Computed values

crystal & symmetry & functional & calculated band gap [eV] \\
\hline
CoCrMoO6 & P-421m & r²SCAN & 0.12 \\